crystal & symmetry & theory & nearest-neighbour bond length d(H–O) [angstrom] & nearest-neighbour bond length d(V–O) [angstrom] & nearest-neighbour bond length d(Se–O) [angstrom] & nearest-neighbour bond length d(K–O) [angstrom] \\
\hline
KVHSe2O7 & P21/m & r2SCAN+U & 1.20 & 1.62 & 1.71 & 2.77 \\